Calculated properties

Q: What does r2SCAN give for hexagonal ZnPdSr (P-6m2)?
A: The resistivity times mean free path, ρλ (in the basal plane) is 12.93 10⁻¹⁶ Ω m² and the resistivity times mean free path, ρλ (along c) is 21.34 10⁻¹⁶ Ω m².

Task: estimate the r2SCAN result for MgNiIn (I4mm) (on the lattice of MgPtIn).
Answer: resistivity times mean free path, ρλ (in the basal plane) 11.03 10⁻¹⁶ Ω m² and resistivity times mean free path, ρλ (along c) 13.71 10⁻¹⁶ Ω m²